Q: What does r2SCAN give for LiY3Tl4 (R-3m)?
A: The mean Bader basin volume V_Bader of Li is 4.3 Å3, the mean Bader basin volume V_Bader of Y is 18.1 Å3 and the mean Bader basin volume V_Bader of Tl is 37.0 Å3.